Sr2MgS3 (P-3m1)
functional: r²SCAN+rVV10
volume of the conventional unit cell: 142.4 Å³
number of formula units Z: 1

RbKCuAs (Ama2)
functional: r2SCAN
cell volume V: 472.4 Å³
number of formula units Z: 4

ScCu2 (I4/mmm)
functional: RPBE
unit cell volume (6 atoms): 94.98 Å³
volume per atom: 15.83 Å³

Sc2Se3 (Fddd)
functional: r2SCAN
cell volume (Z = 16): 1946 Å³